Simulation summary

| Crystal | Space group | Method | Independent-particle birefringence Δn in the long-wavelength limit | Long-wavelength refractive index (IPA) |
|---|---|---|---|---|
| ordered K2Se0.5S0.5 | I41/amd | r2SCAN with independent particles and HSE06's gap, at long wavelengths | 0.000 | 1.78 |